DFT results

## Cu4TiS4 (space group No. 121), neutral missing sulfur atom, S-rich limit
DFT-r2SCAN results
unrelaxed E_form: 4.65 eV
change in total magnetic moment: 0.0 Bohr magnetons

## K3MnCl7 (space group No. 127)
r2SCAN+U+rVV10 results
m_h* (ab plane): 5.5 m_0
hole eff. mass (c direction): 13 m_0

## Ba2ScO3Br (space group No. 129)
DFT-r2SCAN results
EFG V_zz (Sc): 4.22 ×10²¹ V/m²
electric field gradient asymmetry η at the scandium nucleus: 0.00
unsigned quadrupole coupling constant (QCC) of Sc: 22.5 MHz
position of the highest-frequency peak in the scandium NQR spectrum: 4.81 MHz
EFG V_zz (Br): 4.13 ×10²¹ V/m²
electric field gradient asymmetry η at the bromine nucleus: 0.00

## Ag2GeSbTe4 (space group No. 10)
r2SCAN+rVV10 results
density of electronic states at ε_F: 0.27 per eV per atom

## HfSiC2 (space group No. 186), pressure: 2.5 GPa
DFT-PBEsol results
computed bandgap energy: 0.9 eV

## HoOsB2 (space group No. 62)
DFT-r2SCAN results
enthalpy of formation: -0.7 eV/atom

## Ti3TaCo2 (space group No. 123)
DFT-r2SCAN results
unscreened free-carrier plasma energy ħω_p: 3.89 eV
smallest principal value of unscreened ħω_p: 2.72 eV
lowest plasmon energy ħω_pl: 17.45 eV
solar absorptance α_s (opaque): 42 %
daylight transmittance of a 10 nm film: 21 %
width of the hyperbolic frequency range: 0.00 eV

## Cu8Au4Ga (space group No. 25)
DFT-r2SCAN results
ratio of absorption cross-section to particle volume for a small sphere suspended in water at wavelengths of 400 to 700 nm: 23 μm²/μm³
ratio of absorption cross-section to particle volume for a small sphere suspended in water at wavelengths of 700 to 1350 nm: 2.1 μm²/μm³